monoclinic Li4PbCoO6 (#5)
functional: r²SCAN+U
effective mass of electrons along the crystallographic b axis: 2.5 m₀
electron effective mass me* along the a direction: 3.7 m₀
effective mass of electrons along the ab-plane normal: 44 m₀